Calculated properties

[r2SCAN+SOC] V2WFe2 (space group R-3m) (remark: doubtful; another spin order may be lower): total spin moment = 2.92 μB/formula unit
[r2SCAN] strontium mercury bismuth hydride SrHgBiH (space group P3m1, trigonal): magnetic moment = 0.00 μB/formula unit
[r2SCAN] strontium iron molybdenum oxide (Sr2FeMoO6) (space group I4/mmm, tetragonal): magnetic moment = 4.0 μB per formula unit
[PBE] B4 N5 Si1 (space group Imm2, orthorhombic): total magnetic moment per formula unit = 0.00 μB
[r2SCAN+rVV10] As2 Ca1 Hf1 O8 (space group C2/m, monoclinic): net moment = 0.00 μB per formula unit
[HSE06] KZn4Sb3O12 (space group R3): magnetic moment = 0.00 μB per formula unit
[PBE] cerium osmium iridium boride CeOs3IrB4 (space group P2, monoclinic): magnetic moment = 0.21 μB/formula unit
[LDA+SOC] Ba1 O6 Rh1 Te1 (space group P312, trigonal) (remark: other calculations of this phase find no net moment): total spin moment = 0.97 μB per formula unit
[r2SCAN] palladium indium fluoride PdInF5 (space group C2, monoclinic): magnetic moment = 0.00 μB per formula unit
[r2SCAN] holmium tungsten nitride Ho3WN4 (space group Pm-3m, cubic) (remark: 4f moments left out): net magnetic moment = 0.00 μB per formula unit
[HSE06] sodium manganese phosphide NaMnP (space group P4/nmm, tetragonal): net moment per formula unit = 0.00 μB
[r2SCAN] Nd4Al2O9 (space group P21/c) (remark: 4f moments left out): net magnetic moment = 0.00 μB/formula unit
[HSE06] magnesium niobium oxide Mg2Nb2O7 (space group C2/m, monoclinic): magnetic moment per formula unit = 0.00 μB
[PBE] LaBiFe2O6 (space group R32) (remark: another spin order may be lower): net magnetic moment = 6.51 μB/formula unit
[r2SCAN+U] Fe12 O21 Sb2 (space group P2/c, monoclinic): net moment = 0.00 μB/formula unit
[r2SCAN] samarium bismuth telluride SmBiTe (space group P4/nmm, tetragonal) (remark: 4f moments left out): net magnetic moment = 0.00 μB/formula unit
[r2SCAN] Hf(AsO4)Cl (space group P4/nmm): total spin moment = 0.00 μB per formula unit
[PBE] cobalt nickel silicide CoNiSi2 (space group Pmm2, orthorhombic): net magnetic moment = 0.29 μB/formula unit
[r2SCAN] Zn2H2(BF4)F (space group Cm): net moment = 0.00 μB/formula unit
[HSE06] platinum titanium oxide PtTi3O8 (space group Pmmm, orthorhombic): magnetic moment = 0.00 μB per formula unit
[r2SCAN] Mg4Au3In intermetallic (space group R-3m, rhombohedral): magnetic moment = 0.00 μB per formula unit
[r2SCAN] barium zinc fluoride BaZn2F6 (space group P-31m, trigonal): magnetic moment = 0.00 μB/formula unit
[optB86b-vdW] CsLiO (space group P4/nmm): total magnetic moment per formula unit = 0.00 μB
[r2SCAN+U] crednerite CuMnO2: total spin moment per formula unit = 0.00 μB